Simulation summary

Compound, Space group, System, Method, Remark, Result
monoclinic Hf3S8Sn, P2/m, "two-dimensional crystal, 2-layer stack", r2SCAN+rVV10, -, E_vac − E_CBM 5.66 eV
tetragonal AuCu4Sb3Sr2, P-4m2, -, r²SCAN, -, reflectance trough wavelength 520 nm; reflectivity at the dip 39 %
orthorhombic Al4InSb5, Imm2, "Al monovacancy, Wyckoff position 4d (0, 0.4, 1.0)", HSE06, further charges may be stable, (-/+) charge transition level above the VBM 0.65 eV; (-/+) charge transition level below the CBM 0.95 eV
monoclinic RhRuSe4Ti, Cm, -, r²SCAN, -, local magnetic moment on Rh 0.06 μ_B; local magnetic moment on Ti 0.19 μ_B; local magnetic moment on Ru 0.07 μ_B
F-43m SiC(110)/R-3m CuGaO2(01-12) interface, -, -, r2SCAN+rVV10, -, work of separation 2.08 J m-2; minimum distance across the interface d_min 1.67 Å; interfacial dipole energy 0.25 eV
monoclinic Ag7Al2Au2, C2/m, -, r²SCAN, -, imaginary part of the dielectric constant due to interband transitions at 0.5 eV 101; imaginary part of the dielectric constant due to interband transitions at 0.75 eV 52; imaginary part of the dielectric constant due to interband transitions at 1 eV 33; imaginary part of the dielectric constant due to interband transitions at 1.25 eV 27; imaginary part of the dielectric constant due to interband transitions at 1.5 eV 18; imaginary part of the dielectric constant due to interband transitions at 2 eV 13
Ti2CrIr2CuAl2, P-4m2, -, r²SCAN, -, "normalized volume derivative of the magnetic moment, (V/M)(dM/dV) 2.12; bulk modulus 184 GPa"
Mg2CdTe3, Cc, -, r²SCAN, -, shear modulus 14 GPa; Young's modulus 37 GPa